Compound	Symmetry	Functional	Remark	Result
orthorhombic MgSeO₃	Pnma	r2SCAN	-	maximum phonon wavenumber 823 cm^-1; highest zone-centre LO frequency 823 cm^-1; ⟨ωph⟩ 375 cm^-1; Debye temperature ΘD based on the mean phonon frequency ⟨ω⟩ 720 K; widest phononic band gap 103 cm^-1; E_ZPE 69.8 meV/atom
tetragonal Cs₂PdCl₄	P4/mmm	r2SCAN+rVV10 shifted to the HSE06 gap	-	direct absorption edge (α = 1 μm⁻¹) 4.51 eV; calculated energy difference ΔE (absorption onset minus band gap) 1.16 eV; direct absorption edge (α = 10 μm⁻¹) 4.82 eV; α_dir(589 nm) 0.00 per μm; ideal PCE at 0.5 μm absorber thickness (direct transitions only) 0.1 %
monoclinic Ag₂CoO₅ (101̄)	C2/c	r2SCAN	-	surface energy per unit area 0.3 J/m²
ilmenite CoMnO₃	-	r2SCAN	-	G-modulus 88 GPa; elastic modulus 231 GPa
tetragonal Y₂Rh₅GaB₂	P4/mbm	r2SCAN	-	Im ε_inter at ħω = 3 eV 13; Im ε_inter at ħω = 5 eV 11
rhombohedral AgCuNiSn	R3̄m	PBEsol	without LO-TO splitting	top zone-centre optical mode 190 cm^-1
monoclinic CuNiFe₄O₈	C2/m	HSE06	-	calculated minimum vertical gap between the valence and conduction bands 2.48 eV
cubic NiP₂	Pa3̄	r2SCAN	-	stiffness coefficient c11 389 GPa; stiffness coefficient c12 41.2 GPa; stiffness coefficient c44 94.3 GPa